At the DFT (r2SCAN) level, B36 Be3 C1 Si9 in No. 160 shows a calculated density of 2.35 g/cc, an energy above the lowest-energy combination of other phases of 38 meV per atom and an E_coh per atom of 5.86 eV atom⁻¹.